First-principles data

Compound  Space group  Functional  Spin splitting ΔEVB [meV]  Valence-band spin-splitting strength αv [eV Å]  Conduction-band spin splitting [meV]  Spin-splitting parameter α of the conduction band [eV Å]
PbMgS₂  R3̄m, No. 166  r2SCAN with spin–orbit coupling  0.00  0.00  0.00  0.00